## AlZr4C4O (I4/m)
r2SCAN results
cell volume per atom: 12.4 A^3/atom

## Pt4Ni5Fe2 (C2/m)
r2SCAN results
cell volume per atom: 12.7 A^3/atom

## VCuLi2Se4 (P-42m)
r2SCAN results
cell volume per atom: 26.3 A^3/atom

## skutterudite Pt4SrGe12
r2SCAN results
cell volume per atom: 19.2 A^3/atom